First-principles data

Al5O6(BO3) in Cmc21 was studied in r2SCAN (remark: without LO-TO splitting), where its highest Γ-point phonon frequency equals 1410 1/cm.
Within HSE06, LaZn3AlTi3O12 in R-3 (remark: without LO-TO splitting) is found to have a highest Γ-point phonon frequency of 770 1/cm.
Within r2SCAN+rVV10, La3NTe3 in #12 (remark: without LO-TO splitting) is found to have a highest Γ-point phonon frequency of 446 1/cm.
Within r2SCAN, C4A3 in #217 (remark: without LO-TO splitting) is found to have a highest Γ-point phonon frequency of 868 1/cm.
beryllium phosphinate in #92 was studied in r2SCAN+rVV10 (remark: without LO-TO splitting), where its highest Γ-point phonon frequency equals 2483 1/cm.
Within r2SCAN, tantalum orthoborate in #141 (remark: without LO-TO splitting) is found to have a highest Γ-point phonon frequency of 1004 1/cm.
Within r2SCAN, Cs2MgH4 in #62 (remark: without LO-TO splitting) is found to have a highest Γ-point phonon frequency of 1349 1/cm.
ZrRhPdAg in #47 was studied in HSE06 (remark: without LO-TO splitting), where its highest Γ-point phonon frequency equals 216 1/cm.